Simulation summary

Bi12SiO20 (I23), Al on Si's site, in the growth that favours it most
functional: r2SCAN with HSE06 band edges
formation energy with Fermi level in mid gap: 0.02 eV

MgGa14Sn (Amm2)
functional: r²SCAN
states at the Fermi level per eV per atom of its element (Ga 4s): 0.098
states at the Fermi level per eV per atom of its element (Ga 4p): 0.29
states at the Fermi level per eV per atom of its element (Sn 5s): 0.077
states at the Fermi level per eV per atom of its element (Sn 5p): 0.29